We ran r2SCAN+rVV10 on BiAs (bismuth arsenide) [No. 160] and found that its r2SCAN full-QHA average linear CTE at 300 K is 11.5 10⁻⁶/K and its fraction of the positive contribution to thermal expansion canceled by modes with negative Grüneisen parameters at 300 K (r2SCAN) is 2 %.